Calculated properties

tetragonal HfIrPt2 (space group #123) was studied in r2SCAN, where its volume of the conventional unit cell (Z = 1) equals 63.08 Å³.

Within PBEsol, cubic MgCd7C4 (space group #215) is found to have a volume of the conventional unit cell of 188.0 Å³ and a number of formula units Z of 1.